First-principles data

| crystal | space group | functional | volume [Å³ per atom] |
|---|---|---|---|
| Mn2 Si6 V1 | C222 | DFT-r2SCAN | 11.8 |